Simulation summary

| Crystal | Space group | Method | Remark | Result |
|---|---|---|---|---|
| Bi2Te3 | R-3m | PBE+D3(BJ) | - | cell volume (hexagonal axes) 504.4 Å³; number of formula units Z 3 |
| tetravanadium heptoxide (V₄O₇) | P1̄, No. 2 | HSEsol | - | volume of the conventional unit cell (Z = 2) 216.0 Å³ |
| CaRhGe₂ (calcium rhodium germanide) | Immm, No. 71 | r2SCAN | - | conventional cell volume 616.3 Å³; number of formula units Z 8 |
| W₆IrRh intermetallic | Pm3̄, No. 200 | HISS+SOC | - | unit cell volume 122.4 Å³; number of atoms in the cell 8; volume per atom 15.29 Å³ |
| Fe₂Ir₄Ni₃ intermetallic | C2/m, No. 12 | PBEsol | not the ground state | volume of the unit cell (18 atoms) 219.7 Å³; volume per atom 12.21 Å³ |
| MgAl2SiO6 | R-3 | MACE-MPA-0 (machine-learned potential) | - | volume of the conventional unit cell (hexagonal axes) 275.3 Å³; number of formula units Z 3 |
| Sb5Se2 | I4/mmm | rVV10 | - | cell volume V 426.5 Å³; number of atoms in the cell 14; volume per atom 30.46 Å³ |
| Sc₄RhAg₃ intermetallic | P4/mmm, No. 123 | PBEsol | - | unit cell volume (Z = 1) 148.3 Å³ |